A V_Si center in GaPSiSr2 (space group P2_1/m, #11) was studied in DD-RSH-CAM (remark: further charges may be stable), where its double donor level (2+/1+) above E_v equals 0.37 eV, its double donor level (2+/1+) below E_c equals 0.05 eV, its donor level (1+/0) above E_v equals 0.41 eV and its donor level (1+/0) below E_c equals 0.01 eV.
Within HSE, Cu_Ga–Se_As in AsGa is found to have an acceptor level (0/1−) above E_v of 0.23 eV and an acceptor level (0/1−) below E_c of 1.12 eV.
A V_Te center in BiSbTe3 (space group P2/m, #10) (site 2n at 0.28 0.5 0.36) was studied in r2SCAN+rVV10 with HSE06 band edges (remark: further charges may be stable), where its transition level (2+/0) above E_v equals 0.22 eV and its transition level (2+/0) below E_c equals 0.41 eV.
Within r2SCAN with HSE06 band edges, a N_O center in Ge2K2O7Zr (space group C2/c, #15) (site 4e at 0 0.14 0.25) (remark: further charges may be stable) is found to have a transition level (3+/0) above E_v of 1.56 eV, a transition level (3+/0) below E_c of 4.38 eV, an acceptor level (0/1−) above E_v of 2.36 eV and an acceptor level (0/1−) below E_c of 3.58 eV.
Within HSE, a Se_Cd center in Cd4S3Se (space group R3m, #160) (site 3a at 0 0 0.5) (remark: further charges may be stable) is found to have a double donor level (2+/1+) above E_v of 0.02 eV, a double donor level (2+/1+) below E_c of 1.69 eV, a donor level (1+/0) above E_v of 0.35 eV, a donor level (1+/0) below E_c of 1.37 eV, an acceptor level (0/1−) above E_v of 1.70 eV and an acceptor level (0/1−) below E_c of 0.01 eV.
Within r2SCAN+rVV10 with HSE06 band edges, a V_As center in AsIn3Se6 (space group P-1, #2) is found to have a transition level (1+/1−) above E_v of 0.72 eV, a transition level (1+/1−) below E_c of 0.69 eV, a transition level (1−/3−) above E_v of 0.85 eV and a transition level (1−/3−) below E_c of 0.56 eV.
Within r2SCAN+rVV10 with HSE06 band edges, a Br_Se center in ScSe3Y (space group C2/m, #12) (site 4i at 0.25 0 0.74) is found to have a donor level (1+/0) above E_v of 1.43 eV and a donor level (1+/0) below E_c of 0.01 eV.
A Nb_Mo center in P-phase Cu2MoS4 was studied in DD-RSH-CAM, where its donor level (1+/0) above E_v equals 0.39 eV, its donor level (1+/0) below E_c equals 1.88 eV, its acceptor level (0/1−) above E_v equals 0.67 eV and its acceptor level (0/1−) below E_c equals 1.60 eV.
A P_Ga center in AlGa3P4 (space group P-43m, #215) was studied in HSE, where its double donor level (2+/1+) above E_v equals 1.21 eV, its double donor level (2+/1+) below E_c equals 1.09 eV, its donor level (1+/0) above E_v equals 1.33 eV, its donor level (1+/0) below E_c equals 0.97 eV, its acceptor level (0/1−) above E_v equals 2.10 eV and its acceptor level (0/1−) below E_c equals 0.20 eV.
Within r2SCAN+rVV10 with HSE06 band edges, Y on Sb's site in orthorhombic Sb2Se3 (space group Pnma) (site 4c at 0.03 0.25 0.17) (remark: further charges may be stable) is found to have a transition level (2+/0) above E_v of 0.24 eV and a transition level (2+/0) below E_c of 1.17 eV.
Within HSE, a V_Ti center in O7PbTi3 (space group P2_1/m, #11) (site 2e at 0.25 0.25 0.66) (remark: further charges may be stable) is found to have a transition level (2+/0) above E_v of 0.45 eV, a transition level (2+/0) below E_c of 2.86 eV, an acceptor level (0/1−) above E_v of 0.71 eV, an acceptor level (0/1−) below E_c of 2.60 eV, a transition level (1−/4−) above E_v of 0.85 eV and a transition level (1−/4−) below E_c of 2.46 eV.
Within HSE, a N_Te center in CdTe2Zn (space group I-42d, #122) is found to have an acceptor level (0/1−) above E_v of 0.05 eV and an acceptor level (0/1−) below E_c of 1.83 eV.
Within r2SCAN+rVV10 with HSE06 band edges, a Vac_V center in O5PV (space group P4/n, #85) (remark: further charges may be stable) is found to have a donor level (1+/0) above E_v of 0.87 eV, a donor level (1+/0) below E_c of 2.23 eV, an acceptor level (0/1−) above E_v of 1.47 eV, an acceptor level (0/1−) below E_c of 1.63 eV, a transition level (1−/5−) above E_v of 2.69 eV and a transition level (1−/5−) below E_c of 0.42 eV.
A Nb_Zr center in Lu2O5Zr (space group Cmcm, #63) was studied in DD-RSH-CAM, where its donor level (1+/0) above E_v equals 4.91 eV, its donor level (1+/0) below E_c equals 2.45 eV, its acceptor level (0/1−) above E_v equals 5.92 eV, its acceptor level (0/1−) below E_c equals 1.44 eV, its transition level (1−/3−) above E_v equals 7.24 eV and its transition level (1−/3−) below E_c equals 0.12 eV.
A Li_Mg center in BeMgP4Si2 (space group I-4, #82) was studied in r2SCAN with HSE06 band edges (remark: further charges may be stable), where its acceptor level (0/1−) above E_v equals 0.45 eV and its acceptor level (0/1−) below E_c equals 1.53 eV.
Mo vacancy in WMoSe2S2 (space group P-6m2) was studied in HSE, where its acceptor level (0/1−) above E_v equals 0.74 eV and its acceptor level (0/1−) below E_c equals 0.52 eV.
A H_i center in GaP was studied in HSE, where its transition level (1+/1−) above E_v equals 1.37 eV and its transition level (1+/1−) below E_c equals 0.89 eV.
Within HSE, a C_O center in Ba4Ga2O7 (space group P2_1/c, #14) (site 2a at 0 0 0) is found to have a transition level (4+/2+) above E_v of 2.17 eV, a transition level (4+/2+) below E_c of 2.88 eV, a double donor level (2+/1+) above E_v of 2.61 eV, a double donor level (2+/1+) below E_c of 2.43 eV, a double acceptor level (1−/2−) above E_v of 3.69 eV and a double acceptor level (1−/2−) below E_c of 1.36 eV.
A H_i center in Al2Se3 (space group Cc, #9) was studied in HSE, where its transition level (1+/1−) above E_v equals 1.44 eV and its transition level (1+/1−) below E_c equals 1.45 eV.
A Nb_Zr center in monoclinic O2Zr (space group P2_1/c, #14) was studied in PBE0, where its donor level (1+/0) above E_v equals 4.17 eV and its acceptor level (0/1−) above E_v equals 4.82 eV.
An O_F center in orthorhombic F3Y (site 4c at 0.48 0.25 0.91) was studied in HSE, where its donor level (1+/0) above E_v equals 1.91 eV, its donor level (1+/0) below E_c equals 8.34 eV, its acceptor level (0/1−) above E_v equals 4.21 eV and its acceptor level (0/1−) below E_c equals 6.03 eV.
Zn on In's site in AgZn2InTe4 (space group I-42m) was studied in HSE, where its acceptor level (0/1−) above E_v equals 0.05 eV and its acceptor level (0/1−) below E_c equals 1.48 eV.
Within DD-RSH-CAM, an Al_i center in 2H-Se2W (space group P6_3/mmc, #194) (remark: further charges may be stable) is found to have a triple donor level (3+/2+) above E_v of 0.04 eV, a triple donor level (3+/2+) below E_c of 1.48 eV, a double donor level (2+/1+) above E_v of 0.34 eV, a double donor level (2+/1+) below E_c of 1.18 eV, a donor level (1+/0) above E_v of 1.46 eV and a donor level (1+/0) below E_c of 0.06 eV.
Within r2SCAN with HSE06 band edges, Li on Si's site in Rb2Li2SiO4 (space group P-1) (remark: further charges may be stable) is found to have an acceptor level (0/1−) above E_v of 1.91 eV, an acceptor level (0/1−) below E_c of 3.82 eV, a double acceptor level (1−/2−) above E_v of 3.36 eV, a double acceptor level (1−/2−) below E_c of 2.37 eV, a triple acceptor level (2−/3−) above E_v of 4.11 eV and a triple acceptor level (2−/3−) below E_c of 1.62 eV.
A V_Ga center in Ga2Se4Zn (space group P-42m, #111) was studied in r2SCAN with HSE06 band edges (remark: further charges may be stable), where its donor level (1+/0) above E_v equals 0.94 eV, its donor level (1+/0) below E_c equals 1.23 eV, its acceptor level (0/1−) above E_v equals 1.09 eV, its acceptor level (0/1−) below E_c equals 1.08 eV, its triple acceptor level (2−/3−) above E_v equals 1.94 eV and its triple acceptor level (2−/3−) below E_c equals 0.23 eV.
Within HSE, a Cr_Zn center in defect chalcopyrite Ga2S4Zn (space group I-4, #82) is found to have a donor level (1+/0) above E_v of 0.96 eV, a donor level (1+/0) below E_c of 2.59 eV, an acceptor level (0/1−) above E_v of 2.67 eV and an acceptor level (0/1−) below E_c of 0.87 eV.
Within r2SCAN with HSE06 band edges, a Cl_O center in strontianite (CO3Sr) (site 4c at 0.1 0.25 0.59) is found to have a donor level (1+/0) above E_v of 3.26 eV, a donor level (1+/0) below E_c of 3.18 eV, an acceptor level (0/1−) above E_v of 3.49 eV and an acceptor level (0/1−) below E_c of 2.96 eV.
Within r2SCAN with HSE06 band edges, a Li_Hg center in defect chalcopyrite Al2HgSe4 (remark: further charges may be stable) is found to have an acceptor level (0/1−) above E_v of 0.69 eV and an acceptor level (0/1−) below E_c of 1.72 eV.
A V_S center in BaPt2S3 (space group P4_12_12, #92) (site 8b at 0.17 0.26 0.75) was studied in DD-RSH-CAM (remark: further charges may be stable), where its donor level (1+/0) above E_v equals 0.70 eV and its donor level (1+/0) below E_c equals 1.79 eV.
Vanadium incorporated on the Sb sublattice in Ba2NdO6Sb (space group R-3, #148) was studied in HSE (remark: 4f levels left out), where its transition level (2+/0) above E_v equals 1.28 eV, its transition level (2+/0) below E_c equals 4.45 eV, its acceptor level (0/1−) above E_v equals 2.58 eV, its acceptor level (0/1−) below E_c equals 3.14 eV, its double acceptor level (1−/2−) above E_v equals 3.63 eV and its double acceptor level (1−/2−) below E_c equals 2.09 eV.
Within HSE, La_Hf–F_i in monoclinic HfO2 (space group P2_1/c, #14) (remark: the host may rearrange around La_Hf–F_i(0)) is found to have a transition level (0/2−) above E_v of 1.94 eV and a transition level (0/2−) below E_c of 3.75 eV.
A P_i center in LiNbO3-type LiO3Ta was studied in DD-RSH-CAM, where its transition level (5+/3+) above E_v equals 3.69 eV, its transition level (5+/3+) below E_c equals 2.99 eV, its transition level (3+/3−) above E_v equals 5.52 eV and its transition level (3+/3−) below E_c equals 1.16 eV.